Calculated properties

Formula & Space group & System & Theory & Remark & Result \\
\hline
LaAg5Te4 (lanthanum silver telluride) & #71 & - & r2SCAN+rVV10 & - & electrons per atom (filled shells, Ag 4d) 9.9; band centre from the valence band top (filled shells, Ag 4d) -4.49 eV; electrons per atom (filled shells, La 5d) 1.9; electrons per atom (filled shells, La 4f) 0.2; band centre from the valence band top (filled shells, La 4f) -1.42 eV; electrons per atom (filled shells, Te 5s) 1.8 \\
Tm-Co-In compound Tm2CoIn8 & #123 & - & DFT (r2SCAN) & metallic, and in good metals electrons carry most of the heat & bulk over shear modulus 1.94; longitudinal sound speed 3.59 km/s; transverse sound speed 1.99 km/s; mean sound speed 2.21 km/s; Debye temperature 234 K; minimum lattice thermal conductivity 0.53 W/(m K) \\
TaC (100) on top of TaB2 (10-12) & - & - & r2SCAN+rVV10 & - & work of separation 3.52 J/m²; shortest distance across 2.13 Å; contact potential -0.498 eV \\
BiTaO4 (bismuth tantalum oxide) & #2 & conduction-band electrons & r2SCAN with spin–orbit coupling & - & highest power factor over relaxation time (300 K) 11 ×10¹⁰ W/(m K² s); highest power factor over relaxation time (600 K) 16 ×10¹⁰ W/(m K² s); highest power factor over relaxation time (900 K) 17 ×10¹⁰ W/(m K² s) \\
Ca2LaInO (calcium lanthanum indium oxide) & #123 & - & DFT (r2SCAN) & metallic, and in good metals electrons carry most of the heat & bulk over shear modulus 1.37; longitudinal sound speed 4.99 km/s; transverse sound speed 3.03 km/s; mean sound speed 3.35 km/s; Debye temperature 345 K; minimum lattice thermal conductivity 0.73 W/(m K) \\
KGeVTe3 & #11 & - & r2SCAN+rVV10 & - & mean spins with what they induce (V) 2 μB \\
Ta-Mn-Pt compound TaMn2Pt9 & #123 & - & DFT (r2SCAN) & - & states at Fermi level with spin-orbit coupling 0.73 per eV per atom; cohesive energy with spin-orbit coupling 5.62 eV/atom \\
Rb3Ag2F6 (rubidium silver fluoride) & #139 & - & DFT (r2SCAN) & - & volume 19.1 Å³/atom \\
Al (100) on top of Ca4P2O (001), coincidence cell 2 & - & - & r2SCAN+rVV10 & - & shortest distance across 2.45 Å; interface dipole 1.70 eV \\
V-Pd-Cu compound V2PdCu & #123 & keeping the V2NiCu lattice & hybrid DFT (HSE06) & - & computed band gap 0.00 eV \\
Sc-Cu-Hg compound Sc3Cu2Hg & #123 & - & DFT (PBEsol) & - & formation energy -0.36 eV/atom \\
La-Pt compound LaPt4 & #139 & - & optPBE-vdW & - & formation energy -0.58 eV/atom \\
Au$_2$O$_3$ & Fdd2 & Au-site Nd & r2SCAN with HSE06 band edges & 4f levels left out & transition level above valence band (+1/0) 0.27 eV; transition level below conduction band (+1/0) 2.24 eV \\
Ba2MnO4 (barium manganese oxide) & #139 & - & r2SCAN+U & - & elastic constant (C11) 206 GPa; elastic constant (C12) 83.0 GPa; elastic constant (C13) 60.9 GPa; elastic constant (C33) 167 GPa; elastic constant (C44) 39.0 GPa; elastic constant (C66) 97.7 GPa \\
melt-quenched amorphous Ti16.7Si8La4.3Nb4.3O66.7 & - & - & r2SCAN+rVV10 & a learned potential made the glass & density 4.05 g/cm³ \\
Sr2YRuO6 (strontium yttrium ruthenium oxide) & #12 & - & TM & - & computed band gap 0.34 eV \\